First-principles data

We ran r2SCAN on GaMn6HfGe5 in P6mm and found that its energy above hull is 30 meV/atom, its cohesive energy is 3.94 eV/atom, its states at Fermi level is 0.31 per eV per atom, its unenhanced Sommerfeld coefficient is 9.6 mJ/(mol K²), its density is 8.51 g/cm³ and its formation energy with spin-orbit coupling is -0.247 eV/atom.
We ran r2SCAN on ZnCo3Mg2 in R-3m and found that its energy above hull is 0.0 meV/atom, its cohesive energy is 3.22 eV/atom, its states at Fermi level is 0.53 per eV per atom, its unenhanced Sommerfeld coefficient is 7.44 mJ/(mol K²) and its density is 5.82 g/cm³.
We ran r2SCAN on SrCu3Sb2 in C2/m and found that its energy above hull is 37 meV/atom, its cohesive energy is 3.48 eV/atom, its states at Fermi level is 0.24 per eV per atom, its unenhanced Sommerfeld coefficient is 3.42 mJ/(mol K²), its density is 6.83 g/cm³ and its formation energy with spin-orbit coupling is -0.381 eV/atom.
When Ga2Au3Ca2 in C2/m is calculated with r2SCAN, the energy above hull is 89 meV/atom, the cohesive energy is 3.51 eV/atom, the states at Fermi level is 0.45 per eV per atom, the unenhanced Sommerfeld coefficient is 7.42 mJ/(mol K²), the density is 9.21 g/cm³ and the formation energy with spin-orbit coupling is -0.646 eV/atom.
We ran r2SCAN on NiCoZr4 in I422 and found that its energy above hull is 32 meV/atom, its cohesive energy is 5.58 eV/atom, its states at Fermi level is 1.02 per eV per atom, its unenhanced Sommerfeld coefficient is 14.46 mJ/(mol K²) and its density is 7.33 g/cm³.
When Ga4RuSc5 in P4/mmm is calculated with r2SCAN, the energy above hull is 20 meV/atom, the cohesive energy is 4.45 eV/atom, the states at Fermi level is 0.39 per eV per atom, the unenhanced Sommerfeld coefficient is 9.1 mJ/(mol K²) and the density is 5.53 g/cm³.
When PdSr2Ge2 in C2/m is calculated with r2SCAN, the energy above hull is 34 meV/atom, the cohesive energy is 3.82 eV/atom, the states at Fermi level is 0.51 per eV per atom, the unenhanced Sommerfeld coefficient is 6.00 mJ/(mol K²) and the density is 5.47 g/cm³.
We ran r2SCAN on YCo2Al8 in Pbam and found that its energy above hull is 0.0 meV/atom, its cohesive energy is 4.28 eV/atom, its states at Fermi level is 0.35 per eV per atom, its unenhanced Sommerfeld coefficient is 9.1 mJ/(mol K²) and its density is 4.06 g/cm³.
We ran r2SCAN on SnZn4Au2 in P4_2/mnm and found that its energy above hull is 99 meV/atom, its cohesive energy is 2.36 eV/atom, its states at Fermi level is 0.32 per eV per atom, its unenhanced Sommerfeld coefficient is 5.25 mJ/(mol K²), its density is 10.26 g/cm³ and its formation energy with spin-orbit coupling is -0.080 eV/atom.
We ran r2SCAN on Pt4PdRh4 in I4/mmm and found that its energy above hull is 25 meV/atom, its cohesive energy is 5.40 eV/atom, its states at Fermi level is 1.33 per eV per atom, its unenhanced Sommerfeld coefficient is 28.26 mJ/(mol K²), its density is 16.29 g/cm³ and its formation energy with spin-orbit coupling is -0.006 eV/atom.
When LaPd2SnSb in P4/nmm is calculated with r2SCAN, the energy above hull is 5 meV/atom, the cohesive energy is 4.54 eV/atom, the states at Fermi level is 0.37 per eV per atom, the unenhanced Sommerfeld coefficient is 4.40 mJ/(mol K²), the density is 8.68 g/cm³ and the formation energy with spin-orbit coupling is -0.953 eV/atom.
When Sc4Y5 in I4/mmm is calculated with r2SCAN, the energy above hull is 95 meV/atom, the cohesive energy is 3.98 eV/atom, the states at Fermi level is 1.18 per eV per atom, the unenhanced Sommerfeld coefficient is 24.93 mJ/(mol K²) and the density is 3.88 g/cm³.